Formula; Symmetry; System; Method; Remark; Result
tetragonal ordered Mg₀.₅Zn₀.₅O; P4̄m2; -; GGA-PBEsol; -; "hole effective mass mh* harmonically averaged over directions 0.806 mₑ; GH 42.02 GPa; VRH Young's modulus 114.0 GPa; stiffness matrix element C11 213.8 GPa; stiffness matrix element C12 71.33 GPa"
tetragonal Zr₂P₃Se; P4mm; -; r2SCAN+rVV10; -; net magnetic moment μ 0.00 μB per atom
trigonal HfBCl; P3̄m1; -; r2SCAN+rVV10; -; cell volume per atom 15.1 Å³/atom
trigonal strontium magnesium nitride (SrMg₂N₂); P3̄m1; -; r²SCAN; -; net magnetic moment μ 0.00 μB per atom
MgZn2-type ZrRu₂; -; -; GGA-PBE; doubtful: it includes the strain energy of another functional's geometry; enthalpy of formation -0.37 eV atom⁻¹
orthorhombic manganese palladium arsenide (MnPdAs); Pnma; -; r²SCAN; -; "calculated density 8.16 g/cm^3; E_compound − E_competing phases 30 meV atom⁻¹; cohesive energy 3.83 eV atom⁻¹; electronic DOS g(EF) 0.25 per eV per atom"
tetragonal intermetallic Mg₃ZrCu₂; P4/nmm; -; r²SCAN; -; calculated VBM–CBM gap 0.00 eV
LuAsO4; I41/amd; -; HSE06@PBE; -; calculated Eg^dir 5.663 eV
hexagonal La₂O₃; P3̄m1; -1.5% biaxial strain in the (0001) plane; PET-OMat-S+D3(BJ) (machine-learned potential); -; "energy difference ΔE with respect to the unstrained lattice 5.214 meV atom⁻¹; mean in-plane normal stress in the tension-positive convention -3.450 GPa"
CsTlNiF6; F-43m; -; r2SCAN+U; -; enthalpy of formation -2.31 eV atom⁻¹
Ru2CoCuAl8; P4/mmm; neutral N interstitial, 24-atom cell, from the pure elements; DFT-LDA; doubtful: it includes the strain energy of another functional's geometry; formation enthalpy -1.22 eV
hexagonal sodium mercury phosphide (NaHgP); P6₃/mmc; -; r²SCAN; -; enthalpy of formation -0.29 eV atom⁻¹